DFT results

crystal  symmetry  functional  unit cell volume [Å³]  number of formula units Z
Pt2Sn intermetallic  #139  r2SCAN  115.6  2